r2SCAN+rVV10 gives PtOF₂ in Cmmm, no. 65 a total spin moment per formula unit of 0.00 μB.
r2SCAN gives RhSn in P6̄2m, no. 189 a total magnetic moment of 0.00 μB per formula unit.